Simulation summary

Task: estimate the r²SCAN+rVV10 result for HfAg<sub>2</sub>Tl<sub>2</sub>Te<sub>4</sub> (C2/m, monoclinic).
Answer: b-axis electron effective mass 0.15 m_0, effective mass of electrons at an angle of 11° to the crystallographic c axis 0.81 m_0 and m<sub>e</sub>* at 11° from the (100) plane normal 1.7 m_0

Q: What does r²SCAN+rVV10 give for PuCl<sub>2</sub>F<sub>2</sub> (Cmmm, orthorhombic)?
A: The electron effective mass along [001] is 7.0 m_0, the electron m* (∥ a) is 28 m_0 and the b-axis electron effective mass is 39 m_0.

Task: estimate the r²SCAN+rVV10 result for C8H16FeN4Na2O4S2 (P21/c).
Answer: effective mass of electrons at an angle of 13° to the crystallographic c axis 4.6 m_0, m<sub>e</sub>* at 13° from the (100) plane normal 9.7 m_0 and b-axis electron effective mass 14 m_0

Q: What does r²SCAN+rVV10 give for FrAgCu₂Cl₄ (I222)?
A: The electron m* (∥ a) is 0.48 m_0, the b-axis electron effective mass is 0.62 m_0 and the electron effective mass along [001] is 0.68 m_0.